[DFT-r2SCAN] Sr₂V₅O₉ [P4/mmm] (remark: the magnetic order is undecided): M_tot per f.u. = 0.2 Bohr magnetons